Calculated properties

With r2SCAN+rVV10, we obtain for PdSrBa (P213, no. 198) a total magnetic moment per formula unit of 0.00 μB.
With r2SCAN, we obtain for ZrCrNa2Se4 (P2/m, no. 10) a total magnetic moment per formula unit of 3.99 μB.
With PBEsol, we obtain for Mn2CoPtNi4 (Pmm2) (remark: another spin order may be lower) a total magnetic moment per formula unit of 8.89 μB.
Calculations on RhFeO4 (Imm2, no. 44) with PBEsol yield a total magnetic moment per formula unit of 0.00 μB.
With PBE+U, we obtain for Fe3CrIn2O9 (Ama2, no. 40) (remark: another spin order may be lower) a total magnetic moment per formula unit of 2.00 μB.
With TASK, we obtain for AlCdCrF6 (P312, no. 149) (remark: another spin order may be lower) a total magnetic moment per formula unit of 3.00 μB.
Calculations on VLi4I6F (Cm, no. 8) with r2SCAN+U+rVV10 (remark: the magnetic order is undecided) yield a total magnetic moment per formula unit of 0.00 μB.
With r2SCAN, we obtain for Fe4SrRbP4 (P4/mmm, no. 123) a total magnetic moment per formula unit of 0.00 μB.
With r2SCAN+U, we obtain for Rb2Sn2O3 (R-3m) a total magnetic moment per formula unit of 0.00 μB.
Calculations on V2TiHf2Se10 (P-3m1, no. 164) with r2SCAN+rVV10 (remark: another spin order may be lower) yield a total magnetic moment per formula unit of 2.17 μB.
With PBEsol, we obtain for Co2B (dicobalt boride) (I4/mcm, no. 140) (remark: doubtful: two programs disagree under PBEsol) a total magnetic moment per formula unit of 1.84 μB.
Calculations on CdMgB2O5 (Pc, no. 7) with r2SCANh yield a total magnetic moment per formula unit of 0.00 μB.
Calculations on VSc3O4Cl4 (Fmm2, no. 42) with r2SCAN+D3(BJ)-ATM (remark: another spin order may be lower) yield a total magnetic moment per formula unit of 2.00 μB.
With r2SCAN+U, we obtain for AlNiLi2O4 (P-1, no. 2) a total magnetic moment per formula unit of 0.00 μB.
With r2SCAN+rVV10, we obtain for Bi4OTe3IF3 (Cm, no. 8) a total magnetic moment per formula unit of 0.00 μB.
With HSE06, we obtain for VWCd2N4 (P-6m2, no. 187) (remark: another spin order may be lower) a total magnetic moment per formula unit of 1.10 μB.
With r2SCAN, we obtain for W3B2C2 (P-6m2, no. 187) a total magnetic moment per formula unit of 0.00 μB.
With r2SCAN, we obtain for Ru4SnGe2Si (P1) a total magnetic moment per formula unit of 0.00 μB.
With r2SCAN, we obtain for Mo2Bi3SbO12 (P1, no. 1) a total magnetic moment per formula unit of 0.00 μB.
Calculations on Ni2Pd2PtFe2 (C2/m, no. 12) with TM yield a total magnetic moment per formula unit of 8.45 μB.
Calculations on Nb3B4 (Immm, no. 71) with r2SCAN yield a total magnetic moment per formula unit of 0.00 μB.
Calculations on SrGe4 (P21/m, no. 11) with r2SCAN+rVV10 yield a total magnetic moment per formula unit of 0.00 μB.
Calculations on VMnSr2O6 (Fm-3m, no. 225) with r2SCAN+U yield a total magnetic moment per formula unit of 0.00 μB.
Calculations on RhCo7As16O48 (C2/m, no. 12) with r2SCAN+U yield a total magnetic moment per formula unit of 2.00 μB.
Calculations on Rh12Pt2Co (I4/m, no. 87) with HSE06 (remark: another spin order may be lower) yield a total magnetic moment per formula unit of 3.08 μB.
With r2SCAN+U, we obtain for CuRbO2 (Cmcm, no. 63) a total magnetic moment per formula unit of 0.00 μB.
With PBEsol, we obtain for CuHfSi2 (P4/nmm, no. 129) a total magnetic moment per formula unit of 0.00 μB.
Calculations on Zn2La4O (I4/mmm, no. 139) with r2SCAN yield a total magnetic moment per formula unit of 0.00 μB.
With r2SCAN, we obtain for Al4PdLa (Pmma, no. 51) a total magnetic moment per formula unit of 0.00 μB.
Calculations on CrPdS4 (P2/m, no. 10) with r2SCAN+rVV10 (remark: another spin order may be lower) yield a total magnetic moment per formula unit of 2.48 μB.
Calculations on PdNi4 (I4/m) with PBEsol+SOC yield a total magnetic moment per formula unit of 2.91 μB.
With r2SCAN+U, we obtain for Cr2CsF6 (P-1, no. 2) (remark: the magnetic order is undecided) a total magnetic moment per formula unit of 4.00 μB.